Computed values

| Formula | Symmetry | Case | Method | Result |
|---|---|---|---|---|
| BaCaZn | C2/m | (010) surface, 6.7 Å film | HSEsol | work function 2.5 eV |
| Dy4RhCd | F-43m | - | DFT-r2SCAN | elastic constant (C11) 103 GPa; elastic constant (C12) 43.6 GPa; elastic constant (C44) 28.9 GPa |
| SnGe7 | P-43m, cubic | neutral Ge vacancy (V_Ge), Wyckoff position 4e at (0.26, 0.26, 0.26), Ge-rich limit | DFT-r2SCAN | unrelaxed formation energy 3.00 eV |
| Y3ScFe8 | R3m, rhombohedral | - | DFT-r2SCAN | electrons per atom (filled shells, Y 4d) 2.4; band centre from the Fermi level (filled shells, Y 4d) -1.76 eV; electrons per atom (filled shells, Sc 3d) 1.9; band centre from the Fermi level (filled shells, Sc 3d) -1.31 eV; electrons per atom (filled shells, Fe 3d) 6.8; band centre from the Fermi level (filled shells, Fe 3d) -2.01 eV |